DFT results

Task: estimate the DFT-r2SCAN result for antimony-121 Mössbauer spectra of Ag₂V₃SbS₆ (Amm2).
Answer: isomer shift against InSb (Sb) -2.57 mm/s, quadrupole coupling (Sb) -20.52 mm/s, field gradient Vzz (Sb) 46.8 ×10²¹ V/m² and field gradient's asymmetry (Sb) 0.01

Q: What does DFT-r2SCAN give for antimony-121 Mössbauer spectra of La₂SbO₂ (I4/mmm)?
A: The isomer shift against InSb (Sb) is -0.39 mm/s, the quadrupole coupling (Sb) is 15.77 mm/s, the field gradient Vzz (Sb) is -36.0 ×10²¹ V/m² and the field gradient's asymmetry (Sb) is 0.00.

Q: What does DFT-r2SCAN give for antimony-121 Mössbauer spectra of Ti₄SnSb₂ (I-42d)?
A: The isomer shift against InSb (Sb) is 1.77 mm/s, the quadrupole coupling (Sb) is -1.46 mm/s, the field gradient Vzz (Sb) is 3.33 ×10²¹ V/m² and the field gradient's asymmetry (Sb) is 0.86.

Q: What does r²SCAN+rVV10 give for the 121Sb Mössbauer spectrum of Cs2LiInSb2 (Ibam)?
A: The isomer shift against InSb (Sb) is 0.51 mm/s, the quadrupole coupling (Sb) is 9.38 mm/s, the field gradient Vzz (Sb) is -21.4 ×10²¹ V/m² and the field gradient's asymmetry (Sb) is 0.05.

Q: What does DFT-r2SCAN give for the 121Sb Mössbauer spectrum of Au2GeSb (R-3m)?
A: The isomer shift against InSb (Sb) is -2.63 mm/s, the quadrupole coupling (Sb) is 1.32 mm/s, the field gradient Vzz (Sb) is -3.01 ×10²¹ V/m² and the field gradient's asymmetry (Sb) is 0.00.

Q: What does DFT-r2SCAN give for antimony-121 Mössbauer spectra of LaNi₂SbP (P4/nmm)?
A: The isomer shift against InSb (Sb) is 2.09 mm/s, the quadrupole coupling (Sb) is -2.53 mm/s, the field gradient Vzz (Sb) is 5.76 ×10²¹ V/m² and the field gradient's asymmetry (Sb) is 0.00.

Task: estimate the r²SCAN+rVV10 result for antimony-121 Mössbauer spectra of Y₆SbTe₂Se₃ (C2/m).
Answer: isomer shift against InSb (Sb) 1.75 mm/s, quadrupole coupling (Sb) -0.23 mm/s, field gradient Vzz (Sb) 0.52 ×10²¹ V/m² and field gradient's asymmetry (Sb) 0.18

Task: estimate the DFT-r2SCAN result for the 121Sb Mössbauer spectrum of NaMnSb (P4/nmm).
Answer: isomer shift against InSb (Sb) 1.29 mm/s, quadrupole coupling (Sb) 0.97 mm/s, field gradient Vzz (Sb) -2.21 ×10²¹ V/m² and field gradient's asymmetry (Sb) 0.00

Q: What does DFT-r2SCAN give for antimony-121 Mössbauer spectra of Ti₆ZnSb₂ (P-62m)?
A: The isomer shift against InSb (Sb) is 2.14 mm/s, the quadrupole coupling (Sb) is -3.00 mm/s, the field gradient Vzz (Sb) is 6.84 ×10²¹ V/m² and the field gradient's asymmetry (Sb) is 0.00.